DFT results

| formula | space group | method | remark | result |
|---|---|---|---|---|
| scandium hydride (Sc2H) | Pmc21, orthorhombic | DFT (PBE) | - | conventional cell volume (6 atoms) 102.9 Å³; volume per atom 17.15 Å³ |
| LiAuSe | Cmcm | hybrid DFT (HSE06) | - | conventional cell volume 301.9 Å³; number of formula units Z 4 |
| Hg3Bi2S2Cl8 | C2/m, monoclinic | PBE+D3(BJ) | - | conventional cell volume (Z = 2) 803.2 Å³; volume per atom 26.77 Å³ |
| wurtzite BAs | P63mc | GFN1-xTB (tight binding) | - | conventional cell volume 52.26 Å³; number of formula units Z 2 |
| intermetallic V3Re5 | P4/mmm, tetragonal | DFT (PBEsol) | - | conventional cell volume 110.8 Å³; number of atoms in the cell 8 |
| Be2TiGeO6 | R3, rhombohedral | MACE-MPA-0 (machine-learned potential) | - | conventional cell volume (hexagonal axes, 30 atoms) 290.7 Å³; volume per atom 9.691 Å³ |
| potassium rhodium fluoride (KRhF6) | R-3, rhombohedral | DFT (r2SCAN) | doubtful: two programs disagree under PBEsol | conventional cell volume (hexagonal axes) 390.6 Å³; number of formula units Z 3 |
| intermetallic Mn2IrCo3Ga2 | P-4m2, tetragonal | DFT (r2SCAN) | - | conventional cell volume 97.61 Å³; number of atoms in the cell 8; volume per atom 12.20 Å³ |